## triclinic C2H7N3Se2 (P-1)
HSE06+D3(BJ) results
unit cell volume: 289.8 Å³
number of atoms in the cell: 28

## TaPd (P4/nmm)
r²SCAN results
unit cell volume (Z = 2): 65.56 Å³
volume per atom: 16.39 Å³

## triclinic C14H4F6N4 (P-1)
optPBE-vdW results
unit cell volume (28 atoms): 305.7 Å³

## monoclinic Tl2CuNbS4 (C2/c)
r²SCAN results
unit cell volume (32 atoms): 842.9 Å³